hexagonal Sc$_{4}$GaC$_{2}$Sb [P$\bar{6}$m2] was studied in r2SCAN, where its formation enthalpy equals -0.8 eV atom⁻¹.